Simulation summary

Calculations on a (110)-oriented surface of orthorhombic RuVP2 (space group Pmc21) with the study of adsorption in HSE06 (starting from r2SCAN's structures) yield a H adsorption energy (HSE06) of -0.50 eV, a N adsorption energy (HSE06) of -0.14 eV and an E_ads(H) − E_ads(N) (HSE06) of -0.36 eV.